Computed values

HSE06 run on triclinic Ag3AuHg2O8 (space group P-1, no. 2) finished: volume of the conventional unit cell (Z = 1) = 181.0 Å³
r2SCAN+rVV10 run on orthorhombic BaCrCuTe3 (space group Cmcm, no. 63) finished: volume of the conventional unit cell (Z = 4) = 655.9 Å³, volume per atom = 27.33 Å³
r2SCAN+rVV10 run on monoclinic C10H10F2N6O6 (space group P21/c, no. 14) finished: volume of the conventional unit cell (68 atoms) = 604.5 Å³
HSE06 run on orthorhombic CN4Si2 (space group Aea2, no. 41) finished: volume of the conventional unit cell (28 atoms) = 370.4 Å³